DFT results

GGA-PBEsol gives tetragonal MnTiW2 [#129] (under biaxial strain of +1.2% in the (001) plane) a DOS within ~0.2 eV of E_F of 0.565 states/eV per atom, an elastic strain energy of 5.725 meV atom⁻¹ and a direction-averaged in-plane stress σ_ip (positive for tension) of 5.404 GPa. MS-B86bl predicts that trigonal P2Sb2TaTi3 [#156] has a DOS within ~0.2 eV of E_F of 0.403 states/eV per atom.